Simulation summary

HfRhPtAu (I-4m2) | r2SCAN meta-GGA | closest Hf–Pt contact distance: 2.82 Å | closest Hf–Rh contact distance: 2.82 Å | closest Rh–Au contact distance: 2.82 Å
In2Se3 (Cc) | r²SCAN+rVV10 | theoretical band gap: 1.01 eV; vs measured: In2Se3 (phase not stated): band gap = 1.36 eV
SrCaLaBiO6 (Pc) | HSE06 hybrid DFT | theoretical E_g^dir: 4.16 eV | theoretical SOC-corrected band gap: 3.96 eV | theoretical direct gap E_g,dir with spin-orbit coupling included: 4.17 eV
AgMgBO3 (P-1) | DFT (PBEsol) | Debye temperature derived from elastic moduli: 417.9 K
(110) rutile NiO2 surface | r2SCAN meta-GGA | γ_surf: 0.69 J m⁻²
β-Mo2N(001) deposited on rhombohedral Sb2TeSe2(0001) | r²SCAN+rVV10 (remark: this method failed a lab check: work of separation) | work of separation (WoS): 1.44 J m⁻²
V2RuIr5 (Pbam) | r2SCAN meta-GGA | L*: 85 | a* value: 0.00 | CIELAB b* (+ yellow, − blue): -4 | C*_ab: 4
AuSbAs2 (C2/m) | HSE06 hybrid DFT | theoretical SOC-corrected band gap: 0.00 eV
AuRh(SO4)2 (C2/m) | r2SCAN meta-GGA | EFG V_zz (Rh): 2.92 ×10²¹ V/m² | asymmetry parameter η of the Rh EFG tensor: 0.33 | EFG V_zz (S): 1.62 ×10²¹ V/m² | asymmetry parameter η of the S EFG tensor: 0.51 | magnitude of the S quadrupole coupling constant: 2.71 MHz | frequency of the uppermost S NQR line: 1.41 MHz
Re2CoSn3 (Cmmm), on the lattice of Mn2CoSn3 | DFT-LDA | net magnetic moment μ: 0.00 μ_B/atom
BaCdPb (P63/mmc) | DFT-LDA | near-Fermi-level density of states (DOS, window half-width ≈ 0.2 eV): 0.175 states/eV per atom
Ba24Rh(BO3)8P7 (P-3m1) | r2SCAN meta-GGA | incompressibility: 49 GPa
ScSCl (Pmmn), sheet, 3 layers | SevenNet-0+D3(BJ) (machine-learned potential) | cleaving energy: 0.19 J m⁻²
BaHf2O5 (C2/m), K_Ba, site 2a at 0 0 0 | r²SCAN with HSE06 band edges (remark: further charges may be stable) | 0–0 transition energy for electron capture starting from charge state 0: 4.10 eV | reorganisation energy λ for electron capture by a centre of charge 0: 1.24 eV | ⟨ħω⟩ (e⁻ capture, initial q = 0): 48 meV | lower-bound estimate of the Huang–Rhys parameter S for electron trapping in charge state 0: 25.8 | classical ΔE_b for nonradiative electron capture at charge 0: 1.66 eV | luminescence peak if a centre of charge 0 captures an electron radiatively: 2.87 eV
In₂AsP (P4̄m2), neodymium-on-indium substitution, in the growth that favours it most | r²SCAN+rVV10 with HSE06 band edges | defect formation enthalpy with the Fermi energy at midgap: 1.83 eV
PbCdSTe (I-4m2) | r2SCAN meta-GGA | a: 6.133 Å | lattice parameter c: 11.83 Å | mass density: 7.155 g/cc | average nearest-neighbor distance ⟨d_NN⟩: 2.870 Å
BaNiSc2S4 (Cmcm) | r2SCAN meta-GGA | atomic volume: 20.1 Å³/atom
Cs3KHf2O6 (Pmc21) | DD-r²SCANH with spin-orbit coupling | theoretical band gap: 6.78 eV
Sr2MgGa2As4 (C2/m) | r2SCAN meta-GGA | incompressibility: 50 GPa
Li2TlMnCl6 (P-1) | r²SCAN+U+rVV10 shifted to the HSE06 gap | theoretical absorption onset relative to the band gap: 0.17 eV | E_onset (direct absorption, α = 10/μm): 2.23 eV | 589 nm absorption coefficient due to k-conserving transitions: 4.4 per μm | η_max of an ideal 0.5 μm thick solar cell (direct transitions only): 26.7 %
YAgAl3 (I-4m2) | r2SCAN meta-GGA | unscreened Drude plasma energy: 4.16 eV | lowest principal unscreened plasma frequency: 3.36 eV | position of the lowest plasmon resonance: 13.70 eV | solar absorptance of an opaque sample: 43 % | daylight transmission at 10 nm thickness: 19 % | hyperbolic bandwidth: 0.00 eV
Rb2MnF5 (P4/mmm) | r2SCAN meta-GGA (remark: not the ground state) | ΔE_f: -3.03 eV/atom
BeCrSnF6 (P1) | HSE06 hybrid DFT | size of the largest magnetic moment inside any chromium atomic sphere: 3.10 μ_B
Ba3Mg3Sn8 (Immm) | r2SCAN meta-GGA | 5p orbital population per Ba atom (occupied states): 6.0 | barium 5p band centre (filled states only, Fermi level at zero): -14.18 eV | 5s orbital population per Sn atom (occupied states): 1.6 | tin 5s band centre (filled states only, Fermi level at zero): -7.27 eV | 5p orbital population per Sn atom (occupied states): 3.2 | tin 5p band centre (filled states only, Fermi level at zero): -2.49 eV